Calculated properties

r²SCAN predicts that Sc3Zn2Ga4 (space group C2/m) has an average interband dielectric loss factor ε″ over the 800–2500 nm band of 22.

r2SCAN+rVV10 predicts that Ba2RhP (space group R3m) has an electric field gradient Vzz at Rh of 10.7 ×10²¹ V/m², an electric field gradient asymmetry η at the rhodium nucleus of 0.00, an electric field gradient Vzz at P of -3.85 ×10²¹ V/m² and an electric field gradient asymmetry η at the phosphorus nucleus of 0.00.